Calculated properties

Formula	Space group	Method	Result
TiWN2	P6_3/mmc	DFT-r2SCAN	unit-cell volume (8 atoms) 78.32 Å³; volume per atom 9.790 Å³
MgScSi2	P4/mmm	MS-B86bl	unit-cell volume 69.59 Å³; number of formula units Z 1